Simulation summary

[DFT (r2SCAN)] η-MgZn₂: E_above_hull = 0.0 meV per atom, cohesive energy (E_coh) = 1.72 eV per atom, total DOS at the Fermi energy = 0.21 per eV per atom, γ_band = 1.53 mJ/(mol K²), crystal density = 5.36 g/cc; vs expt.: MgZn2 (η', distorted Ni2In (B8_2) type, P21/m): density 4.34 g/cm³ (density from lattice constants, precipitate in Al-Zn-Mg alloy, electron diffraction)
[r2SCAN, harmonic] zinc scandium nitride ZnSc₄N₃ [P6₃/mmc]: r2SCAN ratio of the top to the bottom of the first phonon gap (1 if gapless) = 1, DFT-r2SCAN zero point energy = 59.7 meV per atom, r²SCAN-calculated S_vib at 298 K = 166.4 J/(mol K)